Calculated properties

## ZrV₂O₆ (Cm, No. 8), moments aligned in the same direction
AM05 results
volume: 11.2 Å³ per atom

## Nb5Pt (Cmmm)
r²SCAN results
nearest neighbours (Nb–Nb): 2.82 Å
nearest neighbours (Nb–Pt): 2.82 Å

## HfZr₂Ni₄Bi₂Sb₂ (I4̄2m, No. 121)
r²SCAN results
shear modulus: 63.7 GPa
Young's modulus: 160 GPa
Poisson ratio: 0.26
density: 9.18 g/cm³
hydrostatic bulk modulus: 111 GPa
universal anisotropy index: 0.05

## Rb4MgF6 (R-3c)
r²SCAN results
elastic constant (C11): 50.5 GPa
elastic constant (C12): 20.3 GPa
elastic constant (C13): 16.1 GPa
elastic constant (C33): 78.5 GPa
elastic constant (C44): 15.6 GPa
elastic constant (C14): -1.6 GPa

## MgB₂SeS₃ (Cm, No. 8)
GGA-PBEsol results
static dielectric constant: 14.9

## TaBO4 (I41/amd)
r²SCAN results
electronic permittivity: 4.78

## Sc₂ZrTiP₄ (P2/m, No. 10)
r²SCAN results
interband ε2 (3 eV): 12
interband ε2 (5 eV): 9.7

## Cu2In2S3Te (C2)
HSE results
shortest distance from In to its first shell of neighbours: 2.490 Å
longest distance from In to its first shell of neighbours: 2.747 Å